Calculated properties

crystal & symmetry & system & theory & remark & result \\
\hline
AlCoLa & C2/m & - & HSE & doubtful: it includes the strain energy of another functional's geometry & formation energy per atom -0.2 eV/atom \\
black P & Cmce & Ge on P's site & HSE & - & trap level Et − Ev (0/-) 0.02 eV \\